Computed values

| compound | space group | system | functional | remark | result | experiment |
|---|---|---|---|---|---|---|
| Li$_2$SnTeO$_6$ | No. 34 | electron transport | HSE06+SOC | - | Seebeck coefficient at 300 K and a carrier concentration of 1e+18 cm⁻³ -390 μV/K; Seebeck coefficient at 300 K and a carrier concentration of 1e+19 cm⁻³ -200 μV/K; Seebeck coefficient at 300 K and a carrier concentration of 1e+20 cm⁻³ -63 μV/K | - |
| InAl$_2$BiSb$_2$ | No. 44 | (116) face | r2SCAN+rVV10 | - | surface energy per unit area 0.61 J/m^2 | - |
| Ba$_{13}$O$_{12}$ | No. 71 | - | optB86b-vdW | - | calculated bandgap 0.00 eV | - |
| K2HgGeSe4 | I-42m | - | PET-OMAD-S (machine-learned potential) | - | Hill-averaged shear modulus G$_H$ 10.81 GPa; Hill-averaged Young's modulus 27.86 GPa; elastic stiffness c11 37.70 GPa; elastic stiffness c12 13.00 GPa; elastic stiffness c13 8.46 GPa; elastic stiffness c33 66.66 GPa | - |
| Ba$_4$TiP$_4$ | No. 218 | - | r2SCAN+rVV10 | - | Ti–P nearest-neighbor distance 2.39 Å; Ba–P nearest-neighbor distance 3.25 Å | - |
| MgInAlS$_4$ | No. 74 | - | r2SCAN shifted to the HSE06 gap | - | calculated absorption onset energy minus bandgap 0.59 eV; photon energy at which the direct absorption coefficient reaches 10 μm⁻¹ 4.07 eV; absorption coefficient at 589 nm from direct transitions 0.00 per μm; ideal PCE at 0.5 μm absorber thickness (direct transitions only) 8.2 % | - |
| PbTe(111) deposited on YSF(0001) | - | - | r2SCAN+rVV10 with HSE06 band edges | - | valence-band offset (PbTe minus YSF) 1.62 eV; conduction-band offset (PbTe minus YSF) -1.52 eV | - |
| Sc$_3$HfIr$_2$ | No. 26 | - | DFT-r2SCAN | - | intensity reflection coefficient at 450 nm 45 %; intensity reflection coefficient at 550 nm 47 %; intensity reflection coefficient at 633 nm 50 %; intensity reflection coefficient at 650 nm 50 % | - |
| Ba2CuMgSb2F14 | P-1 | - | DFT-HSE06 | - | maximum absolute site-projected moment within Cu spheres 0.81 μ_B | - |
| Mo$_2$N(100) grown on Hf$_2$S(0001) | - | - | r2SCAN+rVV10 | - | work of separation 4.77 J/m^2; minimum distance across the interface d$_{min}$ 2.11 Å; work function of Mo$_2$N minus that of Hf$_2$S -0.45 eV | - |
| B-Ta2O5 | C2/c | Ru on Ta's site | r2SCAN with HSE06 band edges | further charges may be stable | (2-/-) double acceptor level above the valence band 3.18 eV; (2-/-) double acceptor level below the conduction band 1.51 eV; (3-/2-) triple acceptor level above the valence band 3.73 eV; (3-/2-) triple acceptor level below the conduction band 0.96 eV | - |
| ZnSn2As2 | I41/amd | - | r2SCAN+rVV10 | - | modulus of rigidity 28 GPa; elastic modulus 73 GPa | - |
| thulium formate | No. 160 | - | r2SCAN+rVV10 | - | ρ$_{calc}$ 4.31 g/cm^3; energy relative to competing phases 120 meV atom⁻¹ | - |
| orthorhombic LaFeO3 | Pnma | - | r2SCAN+U | - | net magnetic moment μ 0.00 μ_B/atom | saturation moment per atom 0.0088 μB (orthorhombic perovskite, single crystal, in a saturating field, weak ferromagnetic moment of canted antiferromagnet, bulk) |
| Cs2PbCu2Br6 | C2/m | - | r2SCAN+rVV10 | - | formation energy -1.15 eV/atom | - |
| I-42d CdSnP2(100) on C2/c Ba2ZnO3(001) | - | - | r2SCAN+rVV10 | - | work of separation 0.82 J/m^2; minimum distance across the interface d$_{min}$ 1.68 Å; interfacial dipole energy 2.89 eV | - |
| Y$_2$SiO$_4$S | No. 57 | absolute temperature 600 K | DFT-r2SCAN | - | lattice thermal conductivity κ$_L$ 2.2 W/m-K; isotopically pure lattice thermal conductivity 2.2 W/m-K; κ$_{ph}$ with boundary scattering for 100 nm grains 2.0 W/m-K; phonon thermal diffusivity D$_{ph}$ 0.82 mm²/s; volumetric specific heat at constant volume 2.69 MJ/(m³ K); anharmonic phonon line width in % of frequency (heat-capacity-weighted average) 3.5 | - |
| SrAu$_2$Zn$_6$ | No. 123 | - | DFT-r2SCAN | - | hyperbolic window width 0.00 eV; mean interband ε″ (800–2500 nm) 39 | - |
| FePdNi$_4$ | No. 12 | (100) face, 11.3 Å thick film | DFT-PBEsol | - | workfunction 4.58 eV | - |
| KCaCuCl$_4$ | No. 11 | - | r2SCAN+rVV10 | - | hole effective mass along the b axis 1.6 m_0; hole effective mass at 5° from the a axis 18 m_0 | - |
| CaScCu$_2$Pb$_2$ | No. 164 | +1.5% biaxial strain in (0001), no Poisson relaxation | DFT (LDA) | - | electronic DOS in a window of about ±0.2 eV centered on the Fermi energy 0.462 states/eV per atom; ⟨σ$_∥$⟩ (tension positive) 2.839 GPa | - |
| K$_2$MgSnTe$_4$ | No. 121 | - | r2SCAN+rVV10 | - | effective mass of holes in the a–b plane 0.59 m_0; hole eff. mass (c direction) 1.3 m_0 | - |
| F-43m BeSe(110) on R-3c LaAlO3(11-20) | - | - | r2SCAN+rVV10 | - | work of separation 1.78 J/m^2; minimum distance across the interface d$_{min}$ 1.56 Å; interfacial dipole energy 2.24 eV | - |
| Cu$_2$ZrTe$_3$ | No. 11 | - | r2SCAN+rVV10 | - | tellurium 5p occupation number per atom 4.5; occupied Te 5p band centre relative to E$_F$ -3.32 eV | - |